Calculated properties

TiAl3(112) on a BeO(10-10) substrate by r2SCAN+rVV10 (remark: this method failed a lab check: work of separation) → interfacial work of separation 0.74 J/m2
In(101) on a Tc(10-10) substrate, coincidence cell 4 by r2SCAN+rVV10 → interfacial work of separation 2.89 J/m2, shortest film–substrate distance 2.72 Å, work function of In minus that of Tc -0.617 eV
Bi2S3(100) on a trigonal Si3N4(10-10) substrate by r2SCAN+rVV10 → interfacial work of separation 1.14 J/m2, shortest film–substrate distance 2.13 Å, interface dipole -0.49 eV
CuAl2(110) on a hexagonal MoTe2(0001) substrate by r2SCAN+rVV10 (remark: this method failed a lab check: work of separation) → interfacial work of separation 0.52 J/m2
MgMoN2(0001) on a Ba2TiSi2O8(100) substrate by r2SCAN+rVV10 → interfacial work of separation 1.23 J/m2, shortest film–substrate distance 1.87 Å, interface dipole -0.08 eV
IrO2(110) on a tetragonal BaTiO3(100) substrate by r2SCAN+rVV10 (remark: this method failed a lab check: work of separation) → interfacial work of separation 2.15 J/m2
Hf3Si2(100) on a La2Zr2O7(110) substrate by r2SCAN+rVV10 (remark: this method failed a lab check: work of separation) → interfacial work of separation 1.41 J/m2
Rb2O(111) on a BaSnO3(110) substrate by r2SCAN+rVV10 → interfacial work of separation 0.571 J/m2, shortest film–substrate distance 2.85 Å, interface dipole -2.72 eV
tetragonal YSi2(001) on a tetragonal ZrO2(001) substrate by r2SCAN+rVV10 (remark: this method failed a lab check: work of separation) → interfacial work of separation 0.85 J/m2
film of Na(110) on NiSi(111) by r2SCAN+rVV10 → interfacial work of separation 1.47 J/m2, adhesion energy Wad (capped at twice the metal's surface energy) 0.53 J/m2, Young contact angle θY 0 degrees, equilibrium interface separation deq 1.97 Å
film of Ag(111) on BaWO4(001) by r2SCAN+rVV10 (remark: this method failed a lab check: a work of adhesion's change between two substrates) → interfacial work of separation 0.49 J/m2, adhesion energy Wad (capped at twice the metal's surface energy) 0.49 J/m2, Young contact angle θY 127 degrees
PrOBr(001) on a Ge(100) substrate, coincidence cell 3 by r2SCAN+rVV10 → interfacial work of separation 0.298 J/m2, shortest film–substrate distance 2.86 Å, interface dipole -0.0914 eV
V3Sn(110) on a trigonal Si3N4(10-10) substrate by r2SCAN+rVV10 (remark: this method failed a lab check: work of separation) → interfacial work of separation 4.13 J/m2
Nb2O5(100) on a SrMg2Sb2(0001) substrate by r2SCAN+rVV10 → interfacial work of separation 0.78 J/m2, shortest film–substrate distance 2.02 Å, interface dipole 0.81 eV
film of Rh(001) on NbN(001) by r2SCAN+rVV10 → interfacial work of separation 3.77 J/m2, adhesion energy Wad (capped at twice the metal's surface energy) 3.77 J/m2, Young contact angle θY 77 degrees, equilibrium interface separation deq 2.00 Å
FeAl6(001) on an AgCu2PS4(010) substrate by r2SCAN+rVV10 (remark: this method failed a lab check: work of separation) → interfacial work of separation 1.64 J/m2
Ni3Se2(01-12) on a TiS3(001) substrate by r2SCAN+rVV10 (remark: this method failed a lab check: work of separation) → interfacial work of separation 0.25 J/m2
P63/m LaBr3(10-10) on P42/mnm TiO2(101) by r2SCAN+rVV10 → interfacial work of separation 0.695 J/m2, shortest film–substrate distance 2.44 Å, interface dipole 0.411 eV
F-43m AlP(110) on F-43m TiPtSn(110) by r2SCAN+rVV10 → interfacial work of separation 1.78 J/m2, shortest film–substrate distance 2.43 Å, interface dipole 0.27 eV
Ti3Al(10-10) on a Ca4As2O(001) substrate by r2SCAN+rVV10 (remark: this method failed a lab check: work of separation) → interfacial work of separation 2.02 J/m2
CsS(101) on a Sb2Te3(0001) substrate by r2SCAN+rVV10 → interfacial work of separation 0.208 J/m2, shortest film–substrate distance 3.82 Å, interface dipole -1.60 eV
Cu2O(111) on an YVO4(110) substrate by r2SCAN+rVV10 → interfacial work of separation 1.36 J/m2, shortest film–substrate distance 1.85 Å, interface dipole -0.01 eV
PdGe(111) on an Y4C5(010) substrate, coincidence cell 2 by r2SCAN+rVV10 → interfacial work of separation 2.76 J/m2, shortest film–substrate distance 2.10 Å, work function of PdGe minus that of Y4C5 1.44 eV
NdMg2(111) on a rhombohedral InSe(0001) substrate by r2SCAN+rVV10 (remark: this method failed a lab check: work of separation) → interfacial work of separation 1.84 J/m2